Computed values

DFT (r2SCAN) run on theta-alumina in #12, F–F defect pair (F_O–F_O) finished: charge-state transition level (0/2+) referenced to the VBM = 4.50 eV, charge-state transition level (−/0) referenced to the VBM = 5.29 eV, charge-state transition level (2−/−) referenced to the VBM = 5.72 eV
hybrid DFT (HSE06) run on chalcopyrite copper indium sulfide in #122, antisite In on the Cu sublattice (remark: further charges may be stable) finished: charge-state transition level (+/2+) referenced to the VBM = 1.14 eV, charge-state transition level (+/2+) under the CBM = 0.05 eV, charge-state transition level (0/+) referenced to the VBM = 1.18 eV, charge-state transition level (0/+) under the CBM = 0.01 eV
r2SCAN+rVV10 with HSE06 band edges run on monoclinic Cd3Se2S in #9, substitutional vanadium on the Cd site, site 4a at 0 0.08 0 finished: charge-state transition level (0/+) referenced to the VBM = 1.49 eV, charge-state transition level (0/+) under the CBM = 0.20 eV
r2SCAN with HSE06 band edges run on rock-salt barium oxide, substitutional C on the O site (remark: further charges may be stable) finished: charge-state transition level (0/4+) referenced to the VBM = 2.06 eV, charge-state transition level (0/4+) under the CBM = 1.26 eV, charge-state transition level (−/0) referenced to the VBM = 2.77 eV, charge-state transition level (−/0) under the CBM = 0.56 eV
DD-RSH-CAM run on sulvanite-type Cu3TaS4 in P-43m, W on Ta's site finished: charge-state transition level (0/+) referenced to the VBM = 1.94 eV, charge-state transition level (0/+) under the CBM = 1.66 eV, charge-state transition level (−/0) referenced to the VBM = 2.97 eV, charge-state transition level (−/0) under the CBM = 0.63 eV
r2SCAN with HSE06 band edges run on tetragonal MnAlSi in #107, substitutional Ga on the Si site finished: charge-state transition level (−/0) referenced to the VBM = 0.01 eV, charge-state transition level (−/0) under the CBM = 2.03 eV
r2SCAN+rVV10 with HSE06 band edges run on 2H-molybdenum diselenide, substitutional Br on the Se site finished: charge-state transition level (0/+) referenced to the VBM = 1.03 eV, charge-state transition level (0/+) under the CBM = 0.36 eV, charge-state transition level (−/0) referenced to the VBM = 1.31 eV, charge-state transition level (−/0) under the CBM = 0.08 eV
r2SCAN with HSE06 band edges run on double perovskite La2MgPtO6, antisite La on the Pt sublattice (remark: further charges may be stable) finished: charge-state transition level (−/0) referenced to the VBM = 0.60 eV, charge-state transition level (−/0) under the CBM = 3.30 eV
hybrid DFT (HSE06) run on InAlSb2 in I-42d, Mg on Al's site finished: charge-state transition level (−/0) referenced to the VBM = 0.03 eV, charge-state transition level (−/0) under the CBM = 1.30 eV
hybrid DFT (HSE06) run on Pb2SmAl3O8 in Pn-3m, Tl on Pb's site (remark: The perfect crystal gains by a distortion that a defect or a carrier set off in another calculation, so it is probably unstable at 0 K, and these numbers are for the undistorted form; 4f levels left out) finished: charge-state transition level (−/+) referenced to the VBM = 1.29 eV, charge-state transition level (−/+) under the CBM = 2.79 eV
hybrid DFT (HSE06) run on tetragonal LaPS4 in #142, substitutional Mg on the La site, site 8a at 0 0.25 0.38 (remark: further charges may be stable) finished: charge-state transition level (−/+) referenced to the VBM = 0.79 eV, charge-state transition level (−/+) under the CBM = 2.75 eV
r2SCAN with HSE06 band edges run on thortveitite (scandium disilicate) in #12, substitutional Co on the Sc site finished: charge-state transition level (−/0) referenced to the VBM = 2.63 eV, charge-state transition level (−/0) under the CBM = 3.76 eV, charge-state transition level (2−/−) referenced to the VBM = 5.95 eV